{"compound": "Li2Ca2SiTe", "space_group": "Pmc21", "method": "r2SCAN+rVV10", "calculated density [g/cm^3]": 3.02, "energy relative to competing phases [meV atom⁻¹]": 9, "E_coh per atom [eV per atom]": 3.39}
{"compound": "CsSrMg2Sn2", "space_group": "P4/nmm", "method": "r2SCAN+rVV10", "calculated density [g/cm^3]": 4.21, "energy relative to competing phases [meV atom⁻¹]": 18, "E_coh per atom [eV per atom]": 2.68, "electronic DOS g(EF) [per eV per atom]": 0.42}
{"compound": "amorphous aluminum tantalum silicon oxide (Al0.7Ta0.19Si0.11O1.745)", "method": "a learned potential", "mass density (ρ) [g/cm^3]": 4.034, "atomic number density [atoms/nm³]": 79.122, "mean cation co-ordination number": 4.619}
{"compound": "Ba4Hf3SnO12", "space_group": "P4/mmm", "method": "r²SCAN", "calculated density [g/cm^3]": 8.012, "mean nearest-neighbor separation [Å]": 2.249, "unit-cell parameter a [Å]": 4.171, "unit-cell parameter c [Å]": 16.62, "mean distance between the tin site and the 6 closest atoms [Å]": 2.073}
{"compound": "Ag2CuSbO4", "space_group": "P1", "method": "r2SCAN+rVV10", "calculated density [g/cm^3]": 7.50, "energy relative to competing phases [meV atom⁻¹]": 46, "E_coh per atom [eV per atom]": 3.98, "electronic DOS g(EF) [per eV per atom]": 0.19}
{"compound": "CuGa5O8", "space_group": "F-43m", "method": "r2SCANh", "calculated density [g/cm^3]": 6.29, "energy relative to competing phases [meV atom⁻¹]": 83}
{"compound": "TiNbMoGe", "space_group": "P4mm", "method": "r²SCAN", "calculated density [g/cm^3]": 7.982, "mean nearest-neighbor separation [Å]": 2.759, "unit-cell parameter a [Å]": 3.345, "unit-cell parameter c [Å]": 5.751, "mean distance between the germanium site and the 14 closest atoms [Å]": 2.946}
{"compound": "BaFeIrO6", "space_group": "P312", "method": "r2SCAN+U", "calculated density [g/cm^3]": 5.95}